Compound & Symmetry & Method & Result \\
\hline
Mg$_{7}$Zn$_{3}$Ni$_{5}$O$_{15}$ & I4mm & HSE06 & conventional cell volume 557.4 Å³; number of formula units Z 2 \\
ordered Si$_{0.5}$Sn$_{0.5}$ & P6$_{3}$mc & PBEsol & unit cell volume (12 atoms) 323.0 Å³; volume per atom 26.91 Å³ \\
Ba$_{2}$AgGa$_{2}$O$_{6}$ & C2/m & SevenNet-l3i5 (machine-learned potential) & volume of the conventional unit cell (Z = 2) 406.9 Å³ \\
α-titanium nitride bromide & - & r2SCAN+rVV10 & volume of the conventional unit cell (Z = 2) 109.4 Å³ \\
K$_{2}$SBr$_{6}$ & Fm-3m & PBEsol & unit-cell volume (Z = 4) 1054 Å³; volume per atom 29.29 Å³ \\
platinum(II,IV) oxide & Pm-3n & r2SCAN & unit-cell volume 175.1 Å³; number of formula units Z 2 \\
Ga4PbBi5 & R3m & r2SCAN & cell volume V (hexagonal axes) 2012 Å³; number of formula units Z 6 \\
boron nitride & P-6m2 & rev-vdW-DF2 & unit cell volume 35.36 Å³; number of formula units Z 2 \\
Li$_{2}$Pd$_{2}$Be & R-3m & r2SCAN & unit-cell volume (hexagonal axes, Z = 3) 184.8 Å³ \\
MnAs & P63/mmc & PBEsol & cell volume (4 atoms) 59.60 Å³; volume per atom 14.90 Å³ \\
nickel monoboride & Pnma & PBEsol & volume of the unit cell 62.92 Å³; number of formula units Z 4; volume per atom 7.865 Å³ \\
Hf$_{2}$NbWC$_{4}$ & C2/m & PBEsol & cell volume V 181.0 Å³; number of formula units Z 2; volume per atom 11.31 Å³ \\